Computed values

beta-O3Te
functional: GW (G₀W₀@HSE06)
calculated E_g^dir: 3.933 eV

CrPu2Se6Tl3 (C2/m)
functional: r²SCAN+rVV10
calculated band gap: 0.18 eV

Hf6N (P-31m)
functional: r2SCAN meta-GGA
single-crystal elastic constant C11: 238 GPa
single-crystal elastic constant C12: 77.8 GPa
single-crystal elastic constant C13: 80.0 GPa
single-crystal elastic constant C33: 246 GPa
single-crystal elastic constant C44: 76.7 GPa
single-crystal elastic constant C15: 6.6 GPa

Al2CrCuS8Ti2 (Cm), temp. 300 K
functional: r2SCAN meta-GGA
phonon thermal conductivity in the a direction inside one 100 nm grain: 3.6 W m-1 K-1
phonon thermal conductivity in the b direction inside one 100 nm grain: 3.7 W m-1 K-1
intragrain lattice thermal conductivity along c for a grain size of 100 nm: 3.7 W m-1 K-1